compound	space group	system	functional	remark	result	experimental value
RhSeF	P3m1, trigonal	temp. 600 K	r2SCAN+rVV10	-	median speed (heat carriers along the worst direction) 1.2 km/s; median lifetime (heat carriers along the worst direction) 16 ps	-
PdCuZnAl	P4mm	In substituting for Zn, 1 in 8	rev-vdW-DF2	doubtful: it includes the strain energy of another functional's geometry	substitution energy 0.50 eV	-
TaPd₂Cu	I4/mmm, tetragonal	-	DFT (r2SCAN)	-	field gradient Vzz (Ta) 1.92 ×10²¹ V/m²; field gradient's asymmetry (Ta) 0.00; quadrupole coupling size (Ta) 147 MHz; highest NQR line (Ta) 31.6 MHz; field gradient Vzz (Pd) -2.14 ×10²¹ V/m²; field gradient's asymmetry (Pd) 0.00	-
Cs₂InAs	Amm2, orthorhombic	-	optB88-vdW	-	volume 43.0 Å³ per atom	-
PdAsS	P2₁3, cubic	sulfur 2p3/2 core state	hybrid DFT (HSE06)	-	binding energy from the Fermi level 161.55 eV	-
Hf₂Nb₄Ge₆Sb₅Te	P4mm, tetragonal	-	DFT (r2SCAN)	-	energy above competing phases 25 meV/atom; states at Fermi level 0.29 per eV per atom	-
HfTiMo4	F-43m	-	DFT (r2SCAN)	-	elastic constant (C11) 282 GPa; elastic constant (C12) 165 GPa; elastic constant (C44) 77.0 GPa	-
SrSnGeO₅	C2/c, monoclinic	-	r2SCAN+rVV10	-	volume 13.4 Å³ per atom	-
magnesium orthosilicate	P-3m1, trigonal	silicon self-interstitial (Siᵢ)	r2SCAN with HSE06 band edges	further charges may be stable	zero phonon line (hole capture at charge +1) 4.65 eV; relaxation energy (hole capture at charge +1) 2.47 eV; emission peak if radiative (hole capture at charge +1) 2.18 eV; emission width at 300 K (hole capture at charge +1) 0.93 eV	-
Sc2CoSn6	Cmmm	-	r2SCAN+rVV10	-	volume 22.0 Å³ per atom	-
InGa₃N₄	Cm, monoclinic	nitrogen self-interstitial (Nᵢ), chemical potentials set by the host's decomposition products	r2SCAN with HSE06 band edges	-	formation energy with Fermi level at valence band top (charge +2) 1.66 eV; formation energy with Fermi level at valence band top (charge +1) 1.97 eV; formation energy with Fermi level at valence band top (charge 0) 3.71 eV; formation energy with Fermi level at valence band top (charge -1) 5.95 eV	-
wurtzite beryllia	P6₃mc, hexagonal	nitrogen-for-oxygen substitution (NO)	r2SCAN with HSE06 band edges	-	transition level above valence band (+1/0) 1.42 eV; transition level below conduction band (+1/0) 8.15 eV; transition level above valence band (0/-1) 2.83 eV; transition level below conduction band (0/-1) 6.74 eV	-
Sc₅Zn₃	P4/mmm, tetragonal	-	DFT (r2SCAN)	-	net moment 0.00 μB per atom	-
CaPtP(121) slab	Pmc2₁, orthorhombic	-	r2SCAN+rVV10	-	surface energy 1.35 J/m²	-
C₁₂H₁₃ClO₄	P-1, triclinic	-	r2SCAN+rVV10	-	distance to the next valence band 0.01 eV	-
tetravanadium heptoxide	P-1, triclinic	-	r2SCANh	-	Debye temperature 699 K	Debye temperature = 729 K
Cu₂MnSnTe₂Se₂	C2, monoclinic	temp. 300 K	r2SCAN+rVV10	-	lattice thermal conductivity 4.7 W/(m K); isotopically pure lattice thermal conductivity 4.7 W/(m K); lattice thermal conductivity in 100 nm grains 2.4 W/(m K); lattice thermal diffusivity 3.1 mm²/s; isochoric heat capacity 1.53 MJ/(m³ K); heat capacity weighted anharmonic linewidth percent of frequency 2.2	-
HfZrGe₂O₈	I-4, tetragonal	-	PET-MAD-S 1.6 (machine-learned potential)	-	shear modulus (Hill average) 99.51 GPa; Young's modulus (Hill average) 260.7 GPa; elastic constant C11 423.9 GPa; elastic constant C12 177.4 GPa; elastic constant C13 137.8 GPa; elastic constant C33 328.0 GPa	-
KAgAl2Cl8	R-3	-	r2SCAN+rVV10	-	nearest neighbours (Al–Cl) 2.14 Å; nearest neighbours (Ag–Cl) 2.75 Å; nearest neighbours (K–Cl) 3.49 Å	-
Cu₆SnWSe₄S₄	Imm2, orthorhombic	-	DD-RSH-CAM	-	calculated band gap 1.86 eV	-
LaMg₃Ga₂	C2/m, monoclinic	-	DFT (r2SCAN)	-	states at the Fermi level 0.33 per eV per atom	-
TiNi₇	P-6m2, hexagonal	-	DFT (r2SCAN)	-	plasma frequency 3.34 eV; rms Fermi velocity 1.75 ×10⁵ m/s; resistivity times mean free path 9.78 ×10⁻¹⁶ Ω m²; lowest plasma frequency 3.17 eV; highest plasma frequency 3.65 eV; resistivity times mean free path along best axis 8.16 ×10⁻¹⁶ Ω m²	-
AlGa₂P₂Sb	Cm, monoclinic	+2% biaxial strain parallel to (100)	hybrid DFT (HSE06)	-	calculated band gap 1.44 eV	-
Cd2Sb2O7	Imma	-	DFT (r2SCAN)	-	nearest neighbours (Sb–O) 1.95 Å; nearest neighbours (Cd–O) 2.18 Å	-